According to r2SCAN+rVV10, TlAtCl4 (space group No. 70) has a volume of the unit cell (Z = 8) of 1563 Å³. At the PET-OMAD-S+D3(BJ) (machine-learned potential) level, SnTeS4 (space group No. 12) shows a volume of the unit cell of 258.9 Å³ and a number of formula units Z of 2. At the PBEsol level, Ir3Ru3V2 (space group No. 187) shows a volume of the unit cell (8 atoms) of 107.3 Å³. At the HISS level, AuCr4GeC2 (space group No. 187) shows a volume of the unit cell of 87.84 Å³ and a number of atoms in the cell of 8. According to r2SCAN, Al2GaAgSc4 (space group No. 166) has a volume of the unit cell (hexagonal axes) of 466.8 Å³, a number of atoms in the cell of 24 and a volume per atom of 19.45 Å³. At the PET-OMAD-S+D3(BJ) (machine-learned potential) level, C2H7N3S2 (space group No. 2) shows a volume of the unit cell (28 atoms) of 251.6 Å³. At the r2SCAN+rVV10 level, UPb2LiS5 (space group No. 36) shows a volume of the unit cell of 866.5 Å³ and a number of atoms in the cell of 36. At the HSE06 level, NbTaCu6S8 (space group No. 115) shows a volume of the unit cell of 346.1 Å³, a number of formula units Z of 1 and a volume per atom of 21.63 Å³. According to r2SCAN+rVV10, Ti2ZrMoSe8 (space group C2/m) has a volume of the unit cell (Z = 2) of 546.7 Å³. According to CHGNet 0.3.0 (machine-learned potential), Ni4FeNd (space group No. 187) has a volume of the unit cell of 85.71 Å³, a number of atoms in the cell of 6 and a volume per atom of 14.29 Å³. According to r2SCAN, CuNb3 (space group No. 129) has a volume of the unit cell of 132.4 Å³ and a number of formula units Z of 2. At the PBEsol level, ScBiCa2O6 (space group No. 14) shows a volume of the unit cell of 255.0 Å³ and a number of formula units Z of 2. At the r2SCAN level, Ni5Si (space group No. 65) shows a volume of the unit cell of 125.9 Å³, a number of formula units Z of 2 and a volume per atom of 10.49 Å³. At the vdW-DF2 level, VNb2S6 (space group No. 8) shows a volume of the unit cell of 380.0 Å³ and a number of atoms in the cell of 18. According to r2SCAN, fluorite-type SrCl2 has a volume of the unit cell of 342.0 Å³ and a number of formula units Z of 4. At the LDA level, HgCs2F5 (space group No. 123) shows a volume of the unit cell (Z = 1) of 161.9 Å³.